Calculated properties

Ge5S6 (C2/m) by r²SCAN+D4 with independent particles and HSE06's gap, at long wavelengths → Δn(ω→0) in the IPA 0.354, static refractive index in the independent-particle approximation 2.59